DFT results

SrPd<sub>2</sub>SnAs (space group P4/nmm, No. 129)
functional: DFT (r2SCAN)
DOS at the Fermi level: 0.47 per eV per atom

Sc<sub>2</sub>Ta<sub>4</sub>In<sub>3</sub>C<sub>3</sub> (space group C2/c, No. 15)
functional: DFT (r2SCAN)
DOS at the Fermi level: 0.39 per eV per atom

YSc<sub>6</sub>Te<sub>8</sub> (space group Fm-3m, No. 225)
functional: r2SCAN+rVV10
DOS at the Fermi level: 0.54 per eV per atom

La<sub>5</sub>Ga<sub>3</sub> (space group I4/mcm, No. 140)
functional: DFT (r2SCAN)
DOS at the Fermi level: 0.82 per eV per atom